{"compound": "Fe3Co2", "space_group": "P4/mmm", "system": "(101) facet, 11.0 Å thick film", "method": "GAM", "magnetic moment [μB/atom]": 2.45}